Computed values

SnO6N2 (No. 14) | r2SCAN+rVV10 | magnetic moment per atom 0.00 μB/atom
Zr3Y4O12 (No. 1) | DFT (r2SCAN) (remark: signs depend on the cell's orientation) | e11 coefficient 0.08 C/m² | e12 coefficient 0.20 C/m² | e13 coefficient 0.02 C/m² | e14 coefficient -0.02 C/m² | e15 coefficient -0.06 C/m² | e16 coefficient -0.11 C/m²